| Formula | Symmetry | Functional | Remark | Result |
|---|---|---|---|---|
| Pb2CN2Cl2 | C2/m | MACE-MPA-0 (machine-learned potential) | doubtful: it relaxed to a cell whose proportions differ from the given one's by over 8% | unit cell volume 318.0 Å³; number of atoms in the cell 14 |
| tungsten boride (WB4) | P6_3/mmc | r2SCAN, at 300 K with vibrations | - | unit cell volume 83.40 Å³; number of atoms in the cell 10; volume per atom 8.340 Å³ |
| t-Na3PS4 | - | r2SCAN+rVV10 | - | unit cell volume 332.8 Å³; number of formula units Z 2 |
| calcium iron gallium carbide (Ca2Fe2Ga2C) | C2/m | GGA-PBEsol | - | unit cell volume (14 atoms) 232.8 Å³ |
| copper hafnium nitride (CuHfN2) | I4_1/amd | GGA-PBEsol | - | unit cell volume 179.8 Å³; number of atoms in the cell 16 |
| ZnSbO3Cl | R-3 | r2SCAN+rVV10 | - | unit cell volume (hexagonal axes, Z = 6) 738.0 Å³ |
| calcium terbium silicide (Ca2Tb3Si3) | P6_3/mcm | GGA-PBEsol | - | unit cell volume 394.9 Å³; number of formula units Z 2; volume per atom 24.68 Å³ |
| strontium lithium silicide (Sr2LiSi) | Amm2 | GGA-PBEsol | - | unit cell volume 242.9 Å³; number of formula units Z 2; volume per atom 30.36 Å³ |
| tetragonal TlInTe2 | I4/mcm | revPBE | - | unit cell volume 589.6 Å³; number of atoms in the cell 16 |
| BiBO3 | P6_322 | r2SCAN+rVV10 | - | unit cell volume 129.8 Å³; number of atoms in the cell 10 |
| K2UO4 | I4/mmm | r²SCAN | - | unit cell volume (Z = 2) 248.7 Å³ |
| Pb2SnSiP4 | I-4 | LDA | doubtful: it relaxed to a cell whose proportions differ from the given one's by over 8% | unit cell volume 374.5 Å³; number of formula units Z 2 |
| K3Au2In5 | Ibam | r²SCAN | - | unit cell volume 1213 Å³; number of formula units Z 4 |
| lanthanum zinc antimonide (LaZn3Sb3) | P6_3/mmc | r2SCAN+rVV10 | - | unit cell volume (14 atoms) 377.4 Å³; volume per atom 26.96 Å³ |
| LaZrSbO6 | P312 | GGA-PBEsol | - | unit cell volume (9 atoms) 129.3 Å³ |
| intermetallic Co5In | Cmmm | r²SCAN | - | unit cell volume 150.8 Å³; number of formula units Z 2 |
| zirconium osmium phosphide (ZrOsP) | Pnma | r²SCAN | - | unit cell volume 184.4 Å³; number of formula units Z 4 |
| calcium copper chromium telluride (CaCuCrTe3) | P2_1/m | r2SCAN+rVV10 | - | unit cell volume (12 atoms) 299.9 Å³; volume per atom 24.99 Å³ |
| yttrium nickel zinc germanide (Y2Ni3ZnGe4) | P-4m2 | MACE-MPA-0 (machine-learned potential) | - | unit cell volume (Z = 1) 166.7 Å³ |
| C4H16Br6N2Sn | Pnnm | r2SCAN+rVV10 | - | unit cell volume (Z = 2) 815.5 Å³ |
| zinc chloride (ZnCl2) | R-3m | rev-vdW-DF2 | - | unit cell volume (hexagonal axes, Z = 3) 190.4 Å³; volume per atom 21.16 Å³ |
| Hg2TeI2 | Cc | HSE | - | unit cell volume 823.4 Å³; number of atoms in the cell 20 |
| sodium barium ruthenium sulfide (NaBa3RuS6) | R-3c | r²SCAN | - | unit cell volume (hexagonal axes) 1709 Å³; number of atoms in the cell 66 |
| ordered Mg0.5Zn0.5O | Cmmm | rigid-ion Morse (force field) | - | unit cell volume (16 atoms) 198.1 Å³; volume per atom 12.38 Å³ |